Calculated properties

Calculations on Y2In3PaTe6 [C2/m] with r²SCAN+rVV10 yield a calculated SOC-corrected band gap of 0.00 eV.
With HSE06 hybrid DFT, we obtain for a chemically disordered alloy of SrSixGe1−xO3 (x = 0.5) [C2/c, no. 15] a calculated SOC-corrected band gap of 5.63 eV, a calculated minimum vertical gap between the valence and conduction bands of 5.75 eV and a calculated bowing constant of the band gap of 0.88 eV.